First-principles data

[r2SCAN+rVV10] C₈H₁₄O₁₀S₂ (P2₁, No. 4): unit-cell volume (68 atoms) = 621.5 Å³
[r2SCAN] Pa₂Mo₂O₁₁ (protactinium molybdenum oxide) (Pmm2, No. 25): unit-cell volume (15 atoms) = 357.3 Å³
[HSE06] Sr₄MgZnSb₂As₂ (Cm, No. 8): unit-cell volume = 612.7 Å³, number of formula units Z = 2
[PET-OMat-S (machine-learned potential)] Ni-Fe-Ga compound Ni₄FeGa₅ (P4/mmm, No. 123): unit-cell volume = 122.9 Å³, number of atoms in the cell = 10, volume per atom = 12.29 Å³
[r2SCAN] WAu2 (Cmcm): unit-cell volume (12 atoms) = 200.9 Å³
[PET-OMat-S (machine-learned potential)] Mg4TaAg5 (P4/mmm): unit-cell volume = 182.0 Å³, number of atoms in the cell = 10, volume per atom = 18.20 Å³
[r2SCAN] Ti₃Nb₂C₄ (titanium niobium carbide) (C2/m, No. 12): unit-cell volume = 209.7 Å³, number of formula units Z = 2, volume per atom = 11.65 Å³
[r2SCANh] HoCuSnCl₆ (holmium copper tin chloride) (R3, No. 146): unit-cell volume (hexagonal axes, 27 atoms) = 754.4 Å³, volume per atom = 27.94 Å³
[PBEsol] ordered In₀.₅Al₁.₅O₃ (R3, No. 146): unit-cell volume (hexagonal axes, 30 atoms) = 284.4 Å³, volume per atom = 9.478 Å³
[PBEsol] NaAsTe₂ (R3̄m, No. 166): unit-cell volume (hexagonal axes, 12 atoms) = 335.6 Å³
[HSE06] CaCO₃ (R32, No. 155): unit-cell volume (hexagonal axes, Z = 3) = 188.4 Å³, volume per atom = 12.56 Å³
[r2SCAN] Zr3O2 (R-3c): unit-cell volume (hexagonal axes) = 431.4 Å³, number of formula units Z = 6
[r2SCAN] Ce-Pt-Al compound CePt₂Al₂ (P4/nmm, No. 129): unit-cell volume (Z = 2) = 190.3 Å³
[PBE+U] Co₂Cr₃NiO₈ (cobalt chromium nickel oxide) (R3̄m, No. 166): unit-cell volume (hexagonal axes, Z = 3) = 446.9 Å³, volume per atom = 10.64 Å³
[PBEsol] zinc blende AlN: unit-cell volume = 83.89 Å³, number of atoms in the cell = 8, volume per atom = 10.49 Å³
[r2SCAN] Cd₂Ge₂AsP₂Sb (C2, No. 5): unit-cell volume = 403.6 Å³, number of formula units Z = 2
[PBEsol] NbFeCoSi (niobium iron cobalt silicide) (F4̄3m, No. 216): unit-cell volume = 195.2 Å³, number of formula units Z = 4, volume per atom = 12.20 Å³
[HSE06] Ga₅PAs₂Sb₂ (Imm2, No. 44): unit-cell volume = 493.6 Å³, number of formula units Z = 2
[r2SCAN] K₂GaNpO₆ (potassium gallium neptunium oxide) (Fm3̄m, No. 225): unit-cell volume = 522.0 Å³, number of atoms in the cell = 40
[r2SCAN] TlNbV₂O₈ (thallium niobium vanadium oxide) (Pnma, No. 62): unit-cell volume = 743.0 Å³, number of formula units Z = 4
[r2SCAN+rVV10] CsLiHf₂S₅ (cesium lithium hafnium sulfide) (Cmcm, No. 63): unit-cell volume (36 atoms) = 889.6 Å³
[r2SCAN] Nb-Mo-Cu-Al compound NbMo₃Cu₂Al₆ (P3m1, No. 156): unit-cell volume = 170.8 Å³, number of formula units Z = 1
[r2SCAN] Y₂NiGaGe₅ (yttrium nickel gallium germanide) (Amm2, No. 38): unit-cell volume (18 atoms) = 345.6 Å³
[r2SCAN+rVV10] SrBiS₂F (P4/nmm, No. 129): unit-cell volume = 225.8 Å³, number of atoms in the cell = 10